Calculated properties

ZnBeO₂ in Ia3̄d (ion: O, by: vacancy, directions: 3) was studied in r2SCAN (on a learned potential's structures, which DFT didn't relax again where its forces were small, with any size correction from that potential's own relaxations), where its oxygen vacancy migration energy for three-dimensional diffusion equals 1.32 eV.